{"compound": "GeSb4Te4", "space_group": "P-3m1, #164", "method": "vdW-DF3-opt2", "conventional cell volume (Z = 1) [Å³]": 277.9, "volume per atom [Å³]": 30.88}
{"compound": "Al3Co", "space_group": "P4/mmm, #123", "method": "HSE06", "conventional cell volume [Å³]": 55.74, "number of atoms in the cell": 4}
{"compound": "Cu4HgIn", "space_group": "F-43m, #216", "method": "r2SCAN", "conventional cell volume (24 atoms) [Å³]": 351.4, "volume per atom [Å³]": 14.64}
{"compound": "GeNb2Ni3", "space_group": "P63/mmc, #194", "method": "PBE", "conventional cell volume [Å³]": 162.8, "number of atoms in the cell": 12}
{"compound": "Ge3SnSi2N8", "space_group": "P1", "method": "LDA", "conventional cell volume (14 atoms) [Å³]": 156.9, "volume per atom [Å³]": 11.21}
{"compound": "KYRuH6", "space_group": "F-43m", "method": "r2SCAN", "conventional cell volume [Å³]": 386.7, "number of atoms in the cell": 36}
{"compound": "Mg4Fe3SnP16O48", "space_group": "P-1", "method": "r2SCAN+U", "conventional cell volume (72 atoms) [Å³]": 894.2}
{"compound": "Ag2NbP2S8", "space_group": "Pnma, #62", "method": "BEEF-vdW", "conventional cell volume [Å³]": 2360, "number of atoms in the cell": 104, "volume per atom [Å³]": 22.69}
{"compound": "BiLiO3", "space_group": "R-3, #148", "method": "revPBE", "conventional cell volume (hexagonal axes) [Å³]": 411.1, "number of atoms in the cell": 30}
{"compound": "CsH2I", "space_group": "Pmmn", "method": "PET-OMat-S (machine-learned potential)", "conventional cell volume [Å³]": 263.0, "number of formula units Z": 2}
{"compound": "F6NaRb2Zn", "space_group": "Fm-3m, #225", "method": "r2SCAN+SOC", "conventional cell volume (Z = 4) [Å³]": 595.2}
{"compound": "Bi4Cl4S2SeTe", "space_group": "Cm, #8", "method": "PET-OMat-S+D3(BJ) (machine-learned potential)", "conventional cell volume [Å³]": 709.2, "number of atoms in the cell": 24, "volume per atom [Å³]": 29.55}